Computed values

- Ba2TaNbO6 (barium tantalum niobium oxide) [Fm-3m]: HSE06 (remark: doubtful: it includes the strain energy of another functional's geometry) BaNbO3–BaTaO3 mixing energy (Pm-3m endmembers as reference) -6.506 meV per atom